DFT results

* Cs2RbGe2Br7 (C2/m), interstitial H, in the growth that favours it most: r²SCAN+rVV10 with HSE06 band edges formation energy (EF = Eg/2) 1.27 eV
* LaV3O9 (P21/m), interstitial La, in the growth that favours it most: r²SCAN with HSE06 band edges (remark: further charges may be stable) formation energy (EF = Eg/2) 2.43 eV
* Ba₂B₄Se₁₃ (P2₁/c), I(Se) defect, lattice site 4e (0.46, 0.23, 0.94), growth environment where the defect forms most readily: r²SCAN with HSE06 band edges formation energy (EF = Eg/2) 1.61 eV
* SnMg₂GeP₄ (I4̄), Al(Ge) defect, optimal growth conditions for forming the defect: r²SCAN with HSE06 band edges (remark: further charges may be stable) formation energy (EF = Eg/2) 0.36 eV